Calculated properties

compound; symmetry; functional; result
Si₃₃C₃₁; P4̄3m; r²SCAN; "conventional cell volume 677.1 Å³; number of atoms in the cell 64"
NbNiSi; F4̄3m; GGA-PBE; conventional cell volume (12 atoms) 182.2 Å³
Cu₂SiTe₃; Cmc2₁; PET-OMAD-S (machine-learned potential); conventional cell volume (Z = 4) 614.0 Å³
calcite lutetium borate; -; MS1; conventional cell volume (hexagonal axes, Z = 6) 341.8 Å³